{"formula": "Ca3(BO3)2", "sg": "R-3c", "case": "Be on B's site", "xc": "HSE06 hybrid DFT", "remark": "further charges may be stable", "donor level (+1/0) above Ev [eV]": 0.69, "donor level (+1/0) below Ec [eV]": 6.06, "acceptor level (0/−1) above Ev [eV]": 0.98, "acceptor level (0/−1) below Ec [eV]": 5.78}
{"formula": "scheelite-type CaZnF₄", "case": "Zn-on-Ca antisite defect", "xc": "DD-RSH-CAM", "donor level (+1/0) above Ev [eV]": 3.52, "donor level (+1/0) below Ec [eV]": 8.35}
{"formula": "In₃AsP₂", "sg": "Cc, no. 9", "case": "Se incorporated on the P sublattice, site 4a at 0.38 0.42 0.13", "xc": "HSE06 hybrid DFT", "donor level (+1/0) above Ev [eV]": 1.07, "donor level (+1/0) below Ec [eV]": 0.00}
{"formula": "Zn₂GeSiP₄", "sg": "I-4, no. 82", "case": "Ge-on-Zn antisite defect, site 2a at 0 0 0", "xc": "HSE06 hybrid DFT", "remark": "further charges may be stable", "double donor level (+2/+1) above Ev [eV]": 1.28, "double donor level (+2/+1) below Ec [eV]": 0.61, "donor level (+1/0) above Ev [eV]": 1.52, "donor level (+1/0) below Ec [eV]": 0.36}
{"formula": "LaPdSbO₆", "sg": "P312, no. 149", "case": "Pd-on-Sb antisite defect", "xc": "HSE06 hybrid DFT", "donor level (+1/0) above Ev [eV]": 0.36, "donor level (+1/0) below Ec [eV]": 3.19, "acceptor level (0/−1) above Ev [eV]": 0.91, "acceptor level (0/−1) below Ec [eV]": 2.64}
{"formula": "ScAlCO", "sg": "P63mc", "case": "N on O's site", "xc": "r²SCAN with HSE06 band edges", "acceptor level (0/−1) above Ev [eV]": 0.04, "acceptor level (0/−1) below Ec [eV]": 2.14}
{"formula": "BaMgAsF", "sg": "P4/nmm, no. 129", "case": "Al incorporated on the Mg sublattice", "xc": "r²SCAN with HSE06 band edges", "remark": "further charges may be stable", "donor level (+1/0) above Ev [eV]": 2.17, "donor level (+1/0) below Ec [eV]": 0.03}
{"formula": "SrCa₃O₄", "sg": "Pm-3m, no. 221", "case": "F incorporated on the O sublattice, site 3d at 0.5 0 0", "xc": "r²SCAN with HSE06 band edges", "donor level (+1/0) above Ev [eV]": 5.00, "donor level (+1/0) below Ec [eV]": 0.03}
{"formula": "ZrO₂", "sg": "Pca2₁, no. 29", "case": "Zn incorporated on the Zr sublattice", "xc": "r²SCAN with HSE06 band edges", "remark": "further charges may be stable", "transition level (0/−2) above Ev [eV]": 1.29, "transition level (0/−2) below Ec [eV]": 4.20}
{"formula": "MgZn3O4", "sg": "Cm", "case": "interstitial O", "xc": "HSE06 hybrid DFT", "remark": "further charges may be stable", "transition level (0/−2) above Ev [eV]": 2.85, "transition level (0/−2) below Ec [eV]": 0.23}
{"formula": "KNa2P3O9", "sg": "P-1", "case": "K vacancy", "xc": "HSE06 hybrid DFT", "remark": "further charges may be stable", "acceptor level (0/−1) above Ev [eV]": 0.66, "acceptor level (0/−1) below Ec [eV]": 6.50}
{"formula": "Hg2Cd2ZnSe5", "sg": "I-4m2", "case": "Se vacancy, site 2c at 0 0.5 0.25", "xc": "DD-RSH-CAM", "transition level (+2/0) above Ev [eV]": 0.86, "transition level (+2/0) below Ec [eV]": 0.23}